At the r2SCAN shifted to the HSE06 gap level, hexagonal Ba$_2$Ge$_5$Si$_3$O$_{18}$ [P$\bar{6}$, hexagonal] shows a refractive index at long wavelengths of 1.68, an electronic permittivity of 2.83, a refractive index at 589 nm of 1.70, a birefringence at long wavelengths of 0.007, a birefringence at 589 nm of 0.007 and a Abbe number of 61.
At the r2SCAN meta-GGA level, orthorhombic ZrV$_2$P [Cmcm, orthorhombic] shows a formation energy of -0.9 eV per atom.
At the HSE06 hybrid DFT level, Pb on Bi's site in BaBiBS4 [C2/m] shows a transition level above valence band (+1/-1) of 1.06 eV and a transition level below conduction band (+1/-1) of 1.73 eV.
According to DFT (PBEsol), orthorhombic Cu$_5$Ni$_3$ [Cmmm, orthorhombic] has a volume of 11 Å³ per atom.
At the r2SCAN meta-GGA level, hexagonal TaCr$_2$C$_2$P [P6$_3$/mmc, hexagonal] shows a shear modulus of 139 GPa and a Young's modulus of 344 GPa.
According to DSH, Ba incorporated on the Nb sublattice (Ba$_{\mathrm{Nb}}$) in ilmenite-type lithium niobate (1 out of 8) (remark: doubtful) has a calculated widest gap near the Fermi level of 4.206 eV. In the lab, undoped LiNbO3 (R3c) shows a band gap of 4.19 eV (ultraviolet reflectivity).
According to MS-B86bl, Sr2TaO4 [I4/mmm] (+3% uniaxial strain along [100]) has a density of states within about 0.2 eV of the Fermi level of 0.369 states/eV per atom, an energy relative to the unstrained cell of 9.107 meV/atom and a uniaxial stress, positive in tension of 6.364 GPa.
At the r2SCAN meta-GGA level, crystalline Zr3MoN4 on amorphous ZrO2 (remark: a learned potential made the glass) shows a work function of the parted electrode of 2.645 eV and a unrelaxed work of separation of 2.681 J/m².
According to r2SCAN meta-GGA, monoclinic Ca$_2$MgRh$_2$Sn$_3$ [Cm, monoclinic] has a bulk modulus of 70 GPa.
According to r2SCAN+U, monoclinic Ba$_3$ScMo$_2$O$_9$ [Cm, monoclinic] has a mean electron effective mass of 6.10 electron masses.
At the SevenNet-0 (machine-learned potential) level, Ru5Al2 [R-3m] (on the lattice of Fe5Al2) shows a lowest optical phonon at the zone centre (negative if imaginary) of 116.7 cm⁻¹.
At the r2SCAN+U shifted to the HSE06 gap level, NaZnFe2(PO4)3 [P212121] shows an onset of direct absorption at 1 per μm of 4.01 eV, a calculated onset above band gap of 0.05 eV, an onset of direct absorption at 10 per μm of 4.24 eV, a direct absorption at 589 nm of 0.00 per μm and an efficiency of an ideal solar cell 0.5 μm thick by direct absorption of 0.0 %.